compound; space group; system; theory; remark; result
CdSiN2; I-42d, no. 122; -; LDA; -; formation enthalpy -1.09 eV per atom
WTe3; Cmcm; on the lattice of NbTe3; r2SCAN+rVV10; -; bulk modulus 35 GPa
NdCuBi2; P4/nmm, no. 129; (113) surface; r2SCAN+rVV10; -; vacuum work function 3.93 eV
BaIr2F12; P-1, no. 2; -; r2SCAN+rVV10; -; bulk modulus 28 GPa
I4_1/amd molybdenum monoboride (001) deposited on P4mm lead titanate (100); -; -; r2SCAN+rVV10; this method failed a lab check: work of separation; W_sep 1.66 J/m²
VBrF; C2/m; -; r2SCAN+U+rVV10; -; "first-neighbor distance r(V–F) 2.08 Å; first-neighbor distance r(V–Br) 2.62 Å"
Ta3W; Cmcm, no. 63; -; r²SCAN; -; "shear modulus 73.5 GPa; Young modulus 199 GPa; Poisson's ratio 0.35; volumetric mass density 17.3 g/cm3; bulk modulus (K) 227 GPa; A^U 0.03"
HfSnO4; I4_1md, no. 109; temp. 300 K; r²SCAN; -; "phonon frequency below which 50% of the heat is carried for a grain size of 100 nm 110 cm^-1; phonon frequency below which 90% of the heat is carried for a grain size of 100 nm 262 cm^-1"